Computed values

According to r²SCAN, BaIrSi in Cmce, No. 64 has a unit-cell volume of 632.6 Å³ and a number of atoms in the cell of 24.

At the r2SCAN+rVV10 level, Pb₁₄GdAgS₁₆ in R-3m, No. 166 shows a unit-cell volume (hexagonal axes, 96 atoms) of 2476 Å³.

At the GGA-PBE level, WHfN2 in P-6m2 shows a unit-cell volume of 44.02 Å³, a number of formula units Z of 1 and a volume per atom of 11.00 Å³.

According to MACE-MPA-0 (machine-learned potential), RbZn4P3 in R-3m has a unit-cell volume (hexagonal axes, Z = 3) of 512.7 Å³.

According to r²SCAN, vanadium dioxide in Pbcn, No. 60 has a unit-cell volume (12 atoms) of 116.7 Å³.

According to HSE06, V₄Mn in I4/m, No. 87 has a unit-cell volume (Z = 2) of 124.0 Å³.

At the r²SCAN level, CoIrB₄ in Pmm2, No. 25 shows a unit-cell volume (6 atoms) of 51.54 Å³ and a volume per atom of 8.590 Å³.

At the GGA-PBEsol level, Zr2HgAl in P4/mmm shows a unit-cell volume of 78.15 Å³ and a number of atoms in the cell of 4.

At the GFN1-xTB (tight binding) level, In₂GaAl₃P₆ in Cm, No. 8 shows a unit-cell volume (Z = 2) of 552.9 Å³.

According to LDA, GeF4 in I4/mmm (remark: doubtful: it relaxed to a cell whose proportions differ from the given one's by over 8%) has a unit-cell volume (10 atoms) of 107.8 Å³.

At the r²SCAN level, Ni2Pd3Be3 in P4/mmm shows a unit-cell volume of 87.04 Å³, a number of atoms in the cell of 8 and a volume per atom of 10.88 Å³.

According to GGA-PBEsol, LaMn₂Ga₂ in I4/mmm, No. 139 (remark: not the ground state) has a unit-cell volume (Z = 2) of 182.1 Å³.